First-principles data

FeCoSn4 (space group I422) by optB86b-vdW => cell volume V (Z = 2) 220.1 Å³
YNiAl4 (space group Cmcm) by DFT-PBEsol => unit cell volume (24 atoms) 404.6 Å³, volume per atom 16.86 Å³
In3Ga2AlN6 (space group P3m1) by DFT (LDA) => conventional cell volume 156.4 Å³, number of atoms in the cell 12
antifluorite K2Te by PET-OMAD-S (machine-learned potential) => cell volume V 530.0 Å³, number of atoms in the cell 12, volume per atom 44.17 Å³
RbCrS2 (space group R3m) by HISS => conventional cell volume (hexagonal axes) 257.3 Å³, number of atoms in the cell 12
Zn2Ge2AsP3 (space group C2) by DFT-r2SCAN => unit cell volume 328.1 Å³, number of formula units Z 2
GeSc2Te4 (space group I-4m2) by DFT-PBE => unit-cell volume 414.3 Å³, number of formula units Z 2
RuNiSn8 (space group I-4c2) by rev-vdW-DF2 => cell volume V 922.5 Å³, number of formula units Z 4, volume per atom 23.06 Å³